| crystal | symmetry | theory | result |
|---|---|---|---|
| Na3CaYSe4 | P-43m | r2SCAN meta-GGA | conventional cell volume (Z = 1) 276.2 Å³ |
| K6Cu3MnTa2Se4S8 | Fddd | r2SCAN meta-GGA | volume of the unit cell 5138 Å³; number of atoms in the cell 192 |
| ZrAuAl | F-43m | DFT-LDA | volume of the conventional unit cell (Z = 4) 238.9 Å³ |
| Nb2PdC | R-3m | HSE06 hybrid DFT | cell volume (hexagonal axes) 170.4 Å³; number of formula units Z 3 |
| HfNb5N6 | R32 | DFT-LDA | cell volume (hexagonal axes, 36 atoms) 374.1 Å³ |
| SiSn | R-3m | GGA-PBE | unit cell volume (hexagonal axes, 24 atoms) 661.9 Å³ |
| GaAl4AsP4 | I-4 | GGA-PBEsol | conventional cell volume 417.2 Å³; number of formula units Z 2 |
| W5Ta | Cmmm | PET-OMat-S (machine-learned potential) | unit cell volume (12 atoms) 197.4 Å³ |
| 2H-NbS2 | P63/mmc | r2SCAN+rVV10 | cell volume 119.3 Å³; number of formula units Z 2 |
| HfCoNiSi2 | C2/m | r2SCAN meta-GGA | volume of the unit cell (20 atoms) 263.4 Å³ |
| TiTaGaC | P-3m1 | DFT-LDA | volume of the conventional unit cell 106.9 Å³; number of formula units Z 2; volume per atom 13.37 Å³ |
| Ba2ZrTiN4 | P4mm | GGA-PBEsol | volume of the conventional unit cell 133.3 Å³; number of atoms in the cell 8 |
| HfZr2VN4 | P4mm | GGA-PBE | unit cell volume (Z = 1) 91.37 Å³ |
| PuCm6O12 | R-3 | r2SCAN meta-GGA | unit cell volume (hexagonal axes, 57 atoms) 864.1 Å³ |
| Ca4Bi2Se | Cc | r2SCAN+rVV10 | cell volume V 831.6 Å³; number of atoms in the cell 28; volume per atom 29.70 Å³ |
| alpha-trimagnesium dibismuthide | P-3m1 | HSE06 hybrid DFT | unit cell volume (Z = 1) 139.1 Å³ |